First-principles data

chromium germanium carbide (Cr2GeC) in R-3m by r2SCAN -> hull distance 27 meV per atom, cohesive energy 4.63 eV/atom, Fermi-level density of states 0.59 per eV per atom, Sommerfeld parameter γ from the bare DOS at EF 5.52 mJ/(mol K²), density 6.49 g/cc [expt.: Cr2GeC (Cr2AlC type, P63/mmc): Sommerfeld coefficient = 26.12 mJ/(mol K²) (specific heat); Cr2GeC (P63/mmc): density = 6.88 g/cm³ (theoretical density from lattice parameters)]
CrNi9In2 in P4/mmm by r2SCAN -> hull distance 54 meV per atom, cohesive energy 4.20 eV/atom, Fermi-level density of states 0.88 per eV per atom, Sommerfeld parameter γ from the bare DOS at EF 24.7 mJ/(mol K²), density 9.31 g/cc
AlCr2S4 in Fd-3m by r2SCAN -> hull distance 28 meV per atom, cohesive energy 4.27 eV/atom, Fermi-level density of states 0.42 per eV per atom, Sommerfeld parameter γ from the bare DOS at EF 6.93 mJ/(mol K²), density 3.40 g/cc
Sr2FeSnO6 in Fm-3m by r²SCAN+U -> hull distance 61 meV per atom, Fermi-level density of states 0.15 per eV per atom, Sommerfeld parameter γ from the bare DOS at EF 3.5 mJ/(mol K²), density 5.95 g/cc, formation energy with SOC -2.341 eV/atom
Ba6GaSb2 in P-62m by r²SCAN+rVV10 -> hull distance 23 meV per atom, cohesive energy 3.29 eV/atom, Fermi-level density of states 0.62 per eV per atom, Sommerfeld parameter γ from the bare DOS at EF 13.14 mJ/(mol K²), density 5.05 g/cc, formation energy with SOC -0.845 eV/atom
ScRh4ZnIn2 in P4/mmm by r2SCAN -> hull distance 0.0 meV per atom, cohesive energy 4.74 eV/atom, Fermi-level density of states 0.17 per eV per atom, Sommerfeld parameter γ from the bare DOS at EF 3.28 mJ/(mol K²), density 10 g/cc
BaAu6In4 in P-6 by r2SCAN -> hull distance 34 meV per atom, cohesive energy 3.34 eV/atom, Fermi-level density of states 0.44 per eV per atom, Sommerfeld parameter γ from the bare DOS at EF 11.6 mJ/(mol K²), density 11.97 g/cc, formation energy with SOC -0.416 eV/atom
BaAuGa in P-6m2 by r2SCAN -> hull distance 63 meV per atom, cohesive energy 3.44 eV/atom, Fermi-level density of states 0.43 per eV per atom, Sommerfeld parameter γ from the bare DOS at EF 3.06 mJ/(mol K²), density 7.90 g/cc, formation energy with SOC -0.687 eV/atom
Li4P3 in Pnma by r2SCAN -> hull distance 7 meV per atom, cohesive energy 3.01 eV/atom, Fermi-level density of states 0.09 per eV per atom, Sommerfeld parameter γ from the bare DOS at EF 1.54 mJ/(mol K²), density 1.82 g/cc
K3Ca2PdO6 in C2/m by r2SCAN -> hull distance 50 meV per atom, cohesive energy 4.11 eV/atom, Fermi-level density of states 0.61 per eV per atom, Sommerfeld parameter γ from the bare DOS at EF 17.3 mJ/(mol K²), density 3.77 g/cc
NbPd5P in P4/mmm by r2SCAN -> hull distance 75 meV per atom, cohesive energy 4.76 eV/atom, Fermi-level density of states 0.68 per eV per atom, Sommerfeld parameter γ from the bare DOS at EF 11.27 mJ/(mol K²), density 10.18 g/cc
VFe2Ru in F-43m by r2SCAN -> hull distance 36 meV per atom, cohesive energy 5.22 eV/atom, Fermi-level density of states 0.36 per eV per atom, Sommerfeld parameter γ from the bare DOS at EF 3.40 mJ/(mol K²), density 8.65 g/cc
La6Ge2Te3Se in C2/m by r²SCAN+rVV10 -> hull distance 9 meV per atom, cohesive energy 5.36 eV/atom, Fermi-level density of states 0.37 per eV per atom, Sommerfeld parameter γ from the bare DOS at EF 10.4 mJ/(mol K²), density 6.24 g/cc, formation energy with SOC -1.714 eV/atom
Fe5Rh6Zn in Immm by r2SCAN -> hull distance 3 meV per atom, cohesive energy 5.09 eV/atom, Fermi-level density of states 0.54 per eV per atom, Sommerfeld parameter γ from the bare DOS at EF 15.4 mJ/(mol K²), density 9.94 g/cc
ErRuGe in Pnma by r2SCAN -> hull distance 47 meV per atom, Fermi-level density of states 0.75 per eV per atom, Sommerfeld parameter γ from the bare DOS at EF 5.28 mJ/(mol K²), density 10.39 g/cc
Ba4AuTe3 in Pmmm by r²SCAN+rVV10 -> hull distance 93 meV per atom, cohesive energy 4.21 eV/atom, Fermi-level density of states 0.46 per eV per atom, Sommerfeld parameter γ from the bare DOS at EF 8.64 mJ/(mol K²), density 5.61 g/cc, formation energy with SOC -1.675 eV/atom
titanium(IV) selenide (TiSe2) in R-3m by r²SCAN+rVV10 -> hull distance 30 meV per atom, cohesive energy 4.71 eV/atom, Fermi-level density of states 0.18 per eV per atom, Sommerfeld parameter γ from the bare DOS at EF 1.32 mJ/(mol K²), density 4.70 g/cc [expt.: TiSe2 (P-3m1): cohesive energy = 4.49 eV per atom (heats of formation); TiSe2 (hexagonal, P-3m1): density = 5.26 g/cm³]
AmZnPO in R-3m by r2SCAN -> hull distance 0.0 meV per atom, cohesive energy 4.27 eV/atom, Fermi-level density of states 0.38 per eV per atom, Sommerfeld parameter γ from the bare DOS at EF 3.52 mJ/(mol K²), density 8.55 g/cc, formation energy with SOC -1.815 eV/atom
Mg4RhCu in I422 by r2SCAN -> hull distance 0.0 meV per atom, cohesive energy 2.98 eV/atom, Fermi-level density of states 0.19 per eV per atom, Sommerfeld parameter γ from the bare DOS at EF 2.70 mJ/(mol K²), density 4.07 g/cc
Sr3Cu2Ga7 in R-3m by r2SCAN -> hull distance 109 meV per atom, cohesive energy 3.13 eV/atom, Fermi-level density of states 0.37 per eV per atom, Sommerfeld parameter γ from the bare DOS at EF 10.6 mJ/(mol K²), density 6.04 g/cc
Sr3Tl5 in Cmcm by r2SCAN -> hull distance 22 meV per atom, cohesive energy 2.42 eV/atom, Fermi-level density of states 0.50 per eV per atom, Sommerfeld parameter γ from the bare DOS at EF 9.36 mJ/(mol K²), density 8.25 g/cc, formation energy with SOC -0.505 eV/atom
La3Cu2Zn2Si4 in Immm by r2SCAN -> hull distance 25 meV per atom, cohesive energy 4.39 eV/atom, Fermi-level density of states 0.38 per eV per atom, Sommerfeld parameter γ from the bare DOS at EF 10.0 mJ/(mol K²), density 5.94 g/cc
EuRh2Ga8 in Pbam by r2SCAN -> hull distance 0.0 meV per atom, cohesive energy 3.81 eV/atom, Fermi-level density of states 0.19 per eV per atom, Sommerfeld parameter γ from the bare DOS at EF 4.8 mJ/(mol K²), density 8.05 g/cc
CrNi3Cu in C2/c by r2SCAN -> hull distance 67 meV per atom, cohesive energy 4.20 eV/atom, Fermi-level density of states 0.75 per eV per atom, Sommerfeld parameter γ from the bare DOS at EF 8.80 mJ/(mol K²), density 8.71 g/cc